Computed values

orthorhombic La₅GeBi₂ (Pnma, No. 62) | r2SCAN+rVV10 | net moment: 0.00 μB/formula unit
orthorhombic Tb₁₁Rh₄Cd₉ (Cmmm, No. 65) | r2SCAN (remark: 4f moments left out) | net moment: 0.00 μB/formula unit